Crystal	Space group	Functional	Remark	Ions' part of the Pockels coefficient (r41) [pm/V]	Ions' part of the Pockels coefficient (r63) [pm/V]	Ions' part of the Pockels coefficient (r51) [pm/V]	Ions' part of the Pockels coefficient (r13) [pm/V]
AlAg2BSe4	I-4	r2SCAN	signs depend on the cell's orientation	-0.85	-0.43	0.28	0.02